First-principles data

According to HSE06, CsSbS2 (R3m) has a calculated Eg (direct) of 1.731 eV.

According to HISS, Na2BaSiSe4 (I-42m) has a calculated Eg (direct) of 3.527 eV.

At the HSEsol level, antifluorite potassium sulfide shows a calculated Eg (direct) of 3.566 eV.

At the HISS level, MgCdCl2 (R-3m) (remark: doubtful: the gap is so narrow that the bands may be crossed or inverted) shows a calculated Eg (direct) of 0.986 eV.

According to M08-SO, Zr3SSe5 (P3m1) (P = 2 GPa) has a calculated Eg (direct) of 3.837 eV.

According to HSE06+D3, ZrSnTe4 (Cmc21) (under uniaxial strain of +1.5% in the [010] direction) has a calculated Eg (direct) of 0.841 eV.

At the HSE06+D3 level, SnBr3 (R-3) shows a calculated Eg (direct) of 3.301 eV.

At the TASK level, Al2NP (Pmn21) ((001) in-plane biaxial strain of +1%) shows a calculated Eg (direct) of 1.483 eV.

At the HSE06 level, MgCdHg2Te4 (P3m1) shows a calculated Eg (direct) of 0.599 eV.

According to DD-RSH-CAM, BeCd2O3 (Imm2) has a calculated Eg (direct) of 2.917 eV.

According to r2SCANh, vacancy-ordered double perovskite Cs2HfBr6 (Fm-3m) (started as Fm-3m) has a calculated Eg (direct) of 4.379 eV.

According to HSE06, Mg4ZnO5 (R-3m) (-1.6% biaxial strain in the (0001) plane) has a calculated Eg (direct) of 5.449 eV.